rhombohedral Na4RuH6 (R-3c, No. 167) by r²SCAN with spin–orbit coupling -> valence-band spin splitting 0.00 meV, α (VB spin splitting) 0.00 eV Å, SOC-induced conduction-band spin splitting 0.00 meV, conduction-band spin-splitting constant α 0.00 eV Å
Aea2 Si2CN4 (100) grown on Im-3m Fe (110) by r²SCAN+rVV10 (remark: an idealized interface; this method failed its lab check) -> inverse interface capacitance with both electronic and lattice screening -2.7 m²/F, ΔEOT (relaxed ions) -0.9 Å
monoclinic RbKPdBr3Cl (Pm, No. 6) by r²SCAN -> CBM effective mass 0.92 mₑ
clinokurchatovite CaMgB2O5 by r²SCAN -> energy above the convex hull 0.0 meV/atom, cohesive energy E_c 6.34 eV atom⁻¹, ρ 3.01 g/cc